Simulation summary

## Sr-Cu-Ga compound SrCu<sub>2</sub>Ga in No. 166
PBEsol results
cell volume V (hexagonal axes): 243.0 Å³
number of formula units Z: 3